## La2NiGa7 (space group I41md)
DFT (r2SCAN) results
L* (CIELAB colour): 81
a* coordinate in CIELAB color space: 0.00
colour coordinate b*: 1
C* value in CIELAB color space: 1

## Ca2NpIr3 (space group R-3m)
DFT (r2SCAN) results
L* (CIELAB colour): 77
a* coordinate in CIELAB color space: -2
colour coordinate b*: 0.00
C* value in CIELAB color space: 2

## Sr4InGa2 (space group R-3m)
DFT (r2SCAN) results
L* (CIELAB colour): 82
a* coordinate in CIELAB color space: 0.00
colour coordinate b*: -1
C* value in CIELAB color space: 1

## LaC (space group C2/m)
DFT (r2SCAN) results
L* (CIELAB colour): 72
a* coordinate in CIELAB color space: 0.00
colour coordinate b*: 2
C* value in CIELAB color space: 2

## ScOsB2 (space group Pnma)
DFT (r2SCAN) results
L* (CIELAB colour): 76
a* coordinate in CIELAB color space: 3
colour coordinate b*: 4
C* value in CIELAB color space: 4

## PaPt2Al (space group P63/mmc)
DFT (r2SCAN) results
L* (CIELAB colour): 72
a* coordinate in CIELAB color space: 2
colour coordinate b*: 6

## Cr3IrN (space group Pm-3m)
DFT (r2SCAN) results
L* (CIELAB colour): 80
a* coordinate in CIELAB color space: -2
colour coordinate b*: -1
C* value in CIELAB color space: 3

## HfGa2Al8 (space group Immm)
DFT (r2SCAN) results
L* (CIELAB colour): 86
a* coordinate in CIELAB color space: 0.00
colour coordinate b*: 1
C* value in CIELAB color space: 1

## YbIrIn5 (space group P4/mmm)
DFT (r2SCAN) results
L* (CIELAB colour): 81
a* coordinate in CIELAB color space: 4
colour coordinate b*: 0.00
C* value in CIELAB color space: 4

## La4Co2Pd (space group I-42d)
DFT (r2SCAN) results
L* (CIELAB colour): 82
a* coordinate in CIELAB color space: 0.00
colour coordinate b*: 3
C* value in CIELAB color space: 3

## LaPtCuSi2 (space group I-4m2)
DFT (r2SCAN) results
L* (CIELAB colour): 72
a* coordinate in CIELAB color space: -2
colour coordinate b*: 0.00
C* value in CIELAB color space: 2

## Au4Sn2GeBi (space group I4/mmm)
DFT (r2SCAN) results
L* (CIELAB colour): 93
a* coordinate in CIELAB color space: -1
colour coordinate b*: -2
C* value in CIELAB color space: 2

## Ba2Au5Si2 (space group P4/mmm)
DFT (r2SCAN) results
L* (CIELAB colour): 74
a* coordinate in CIELAB color space: 1
colour coordinate b*: 12
C* value in CIELAB color space: 12

## CaIr4Si3 (space group P4/mmm)
DFT (r2SCAN) results
L* (CIELAB colour): 73
a* coordinate in CIELAB color space: 2
colour coordinate b*: -7
C* value in CIELAB color space: 7

## Y5CuAl4 (space group P4/mmm)
DFT (r2SCAN) results
L* (CIELAB colour): 81
a* coordinate in CIELAB color space: 1
colour coordinate b*: 2
C* value in CIELAB color space: 2

## Ag7Zn2Ga3 (space group P2/m)
DFT (r2SCAN) results
L* (CIELAB colour): 91
a* coordinate in CIELAB color space: 1
colour coordinate b*: 3
C* value in CIELAB color space: 3